According to r2SCAN, the (112̄0) facet of BiZn₂SbO₆ (space group R3) (top layer O, then 2 O and BiZn₂Sb, from the bulk band edges) has a conduction band minimum below the vacuum level of 3.92 eV.
At the r2SCAN+rVV10 level, Ca₂MgSbAs (space group Cmc2₁) shows a first-neighbor distance r(Mg–As) of 2.62 Å, a first-neighbor distance r(Mg–Sb) of 2.88 Å and a first-neighbor distance r(Ca–As) of 2.93 Å.
According to r2SCAN, L10 platinum manganese (remark: without LO-TO splitting) has an ω_max(Γ) of 218 cm-1.
According to r2SCAN with HSE06 band edges, a copper self-interstitial in LaCuS₂ (space group P2₁/c) (at the defect's most favorable μ limit) has a formation energy with the Fermi level at midgap of 0.73 eV.
At the r2SCAN level, GeIrTe (space group P21/c) (at 300 K) shows a lattice contribution to the thermal conductivity parallel to a of 17 W/(m K), a lattice thermal conductivity along the b axis of 20 W/(m K) and a κ_lat (c axis) of 19 W/(m K).
At the r2SCAN level, the (010) facet of BaSi₂O₂N₂ (space group Pbcn) (top layer N, then Si) shows a theoretical energy gap at the surface of 3.41 eV.
At the r2SCAN level, Ba₂CoPdN (space group P4/mmm) shows a bare Drude plasma energy of 1.78 eV, a lowest principal unscreened plasma frequency of 1.51 eV, a lowest plasmon energy ħω_pl of 8.85 eV, a total solar absorptance of an opaque surface of 57 %, a T_lum (film thickness 10 nm) of 29 % and a hyperbolic bandwidth of 0.00 eV.
According to r2SCAN, the (116) surface of TiAl2 (space group I41/amd) has an E_vac − EF of 4.49 eV.
According to SevenNet-l3i5 (machine-learned potential), Mg₈Cu₂AlZn (space group P422) (uniaxial [001] strain of -0.5%) has a lowest zone-center optical phonon frequency (negative if imaginary) of 90.66 cm-1.
At the AMSET without the carriers' screening of phonons (r2SCAN's bands fitted to HSE06's, with spin-orbit coupling) level, CdZn₂O₃ (space group Cc) shows a relative contribution of polar optical phonons to hole scattering in the pure crystal at 600 K of 80 %, an AMSET p-type PF_best/PF_worst at 600 K and the optimal doping for the best axis of 1.1, an AMSET best-axis power factor S²σ at optimal hole doping at 600 K of 13.0 μW/(cm K²), an AMSET-predicted p-type electrical conductivity at a carrier density of 10¹⁹ cm⁻³ and T = 600 K of 5 S/cm and an AMSET-calculated mobility at 600 K for a hole concentration of 10¹⁹ cm⁻³ of 3 cm²/(V s).
According to r2SCAN, BaRh₂Si₂ (space group P2₁/c) has a ρ of 6.49 g/cm³, a signed distance to the hull of all other phases (positive above) of -111 meV atom⁻¹, a crystal binding energy relative to isolated atoms of 5.41 eV per atom and a Fermi-level density of states of 0.32 per eV per atom.
At the r2SCAN level, CdZnSi2As4 (space group I-4) (+2% biaxial strain in the (100) plane) (remark: without LO-TO splitting) shows an ω_max(Γ) of 382 cm-1.
At the r2SCAN level, Ti₃W (space group Cmcm) shows a Ti 3d partial density of states at the Fermi level per eV per Ti atom of 1.32 and a W 5d partial density of states at the Fermi level per eV per W atom of 0.78.
At the r2SCAN level, SrB₅O₇F₃ (space group Cmc2₁) (calculated at 600 K) shows a median speed of the phonons responsible for heat conduction along the easiest heat-flow direction of 2.0 km s⁻¹.
At the r2SCAN level, MgCd₂Zn₂O₅ (space group Cc) shows an average volume per atom of 13.5 Å^3/atom.
At the r2SCAN level, La₂IrPdC (space group P4/mmm) shows a shear modulus μ of 39.0 GPa, a Young's modulus of 104 GPa, a Poisson's coefficient ν of 0.34, a ρ of 8.95 g/cm³, an inverse volume compressibility of 103 GPa and a universal anisotropy index A^U of 5.4.
At the HSE06 level, the (130) facet of Cs₂SiAs₂ (space group Ibam) (top layer Cs, then As and CsAs, from the bulk band edges) shows an E_vac − E_VBM of 2.05 eV.
At the r2SCAN level, SnNbSe₂ (space group P6₃/mmc) shows a Drude plasma energy ħΩ_p of 3.90 eV, a square root of the mean-square Fermi velocity of 6.76 ×10⁵ m/s, a product of electrical resistivity ρ and carrier mean free path λ of 26.2 ×10⁻¹⁶ Ω m², a highest plasma frequency ωp in any direction of 4.53 eV and a ρλ product along the best axis of 20.0 ×10⁻¹⁶ Ω m².
According to r2SCAN, La₆Sn₃N₂ (space group I4/mmm) has a total solar absorptance of an opaque surface of 59 %, a T_lum (film thickness 10 nm) of 37 %, a hyperbolic bandwidth of 0.00 eV and a ⟨ε2^inter⟩ (800–2500 nm) of 16.
At the r2SCAN with HSE06 band edges level, a hydrogen interstitial defect in ZnAlAsS (space group R3m) shows an E(+/-) - E_VBM of 1.07 eV and an E_CBM - E(+/-) of 1.20 eV.
At the r2SCAN shifted to the HSE06 gap level, KFeScS3 (space group P21/m) shows a static refractive index n(0) of 2.44, an electronic dielectric constant of 5.95, an index of refraction n for 589 nm light of 2.35, a long-wavelength birefringence of 0.645, a double refraction for 589 nm light of 1.695 and a direct absorption onset at α = 1 μm⁻¹ of 1.73 eV.
At the HSE06 level, the (110) surface of BaNb2O6 (space group C2221) (ending in 2 O over Ba, from the bulk band edges) shows an E_vac − E_VBM of 7.20 eV.
At the r2SCAN+rVV10 level, Ba₂PbPaS₆ (space group P2₁/c) shows a mean Bader basin volume V_Bader of Ba of 27.2 Å^3, a mean Bader basin volume V_Bader of Pb of 21.0 Å^3, a mean Bader basin volume V_Bader of Pa of 18.5 Å^3 and a mean Bader basin volume V_Bader of S of 31.0 Å^3.
According to r2SCAN+U, at the ground state's structure, Lu3YO6 (space group R3) has an estimated energy separation from the Ce³⁺ 5d state to the conduction band minimum of 0.28 eV.
According to r2SCAN+rVV10, Na₃SrEu₂Sb₂As (space group Amm2) has a principal component of the electric field gradient at the arsenic site of -2.20 ×10²¹ V/m², an asymmetry parameter of the electric field gradient at As of 0.85, a magnitude of the As quadrupole coupling constant of 16.6 MHz and a highest As NQR frequency of 9.24 MHz.
At the r2SCAN+rVV10 level, La₆P₂Se₃S (space group C2/m) shows an intensity reflection coefficient at 450 nm of 24 %, an intensity reflection coefficient at 550 nm of 15 %, an intensity reflection coefficient at 633 nm of 7 % and an intensity reflection coefficient at 650 nm of 7 %.
According to r2SCAN+rVV10, Pbcn W2C(010) on Fd-3m YNi2(110) has a work of separation (WoS) of 4.71 J/m², a minimum distance across the interface d_min of 1.91 Å and a CPD of 0.69 eV.
According to r2SCAN, the (011̄2) facet of MgSi₁₀C₁₀ (space group R3m) (remark: may be polar) has a surface energy per unit area of 3.26 J/m².
According to r2SCAN + SOC, holes in YbCd2Sb2 (space group P-3m1) (remark: The undoped crystal's own electrons and holes change the coefficient by 10 μV/K or more up to 10²¹ per cm³ at 300 K, up to 10²¹ at 600 K and up to 10²¹ at 900 K, and the second set's often at heavier doping and lower temperature too. Those values, of which some even have their sign reversed, hang on the overlap, and on giving electrons and holes the same relaxation time. r2SCAN can close a real gap) has a thermoelectric power at 600 K and a carrier density of 1e+18 cm⁻³ of -69 μV/K, a thermoelectric power at 600 K and a carrier density of 1e+19 cm⁻³ of -69 μV/K, a thermoelectric power at 600 K and a carrier density of 1e+20 cm⁻³ of -70 μV/K and a thermoelectric power at 600 K and a carrier density of 1e+21 cm⁻³ of -77 μV/K.
At the PBEsol level, a neutral W vacancy in WRuNi2 (space group P4/mmm) (32-atom cell) shows a D(E) averaged from about 0.4 eV below to about 0.4 eV above EF of 0.888 states/eV per atom.
According to r2SCAN+rVV10, C2H6N3O4PS (space group Cc) has a principal component of the electric field gradient at the phosphorus site of -2.83 ×10²¹ V/m², an asymmetry parameter of the electric field gradient at P of 0.88, a principal component of the electric field gradient at the sulfur site of 18.3 ×10²¹ V/m², an asymmetry parameter of the electric field gradient at S of 0.70, a magnitude of the S quadrupole coupling constant of 30.7 MHz and a highest S NQR frequency of 16.6 MHz.
According to r2SCAN, Fe₂AlB₂ MAB phase has a Drude plasma energy ħΩ_p of 3.53 eV, a square root of the mean-square Fermi velocity of 5.80 ×10⁵ m/s, a product of electrical resistivity ρ and carrier mean free path λ of 24.2 ×10⁻¹⁶ Ω m², a smallest intraband plasma frequency of 2.58 eV, a highest plasma frequency ωp in any direction of 4.24 eV and a ρλ product along the best axis of 17.0 ×10⁻¹⁶ Ω m².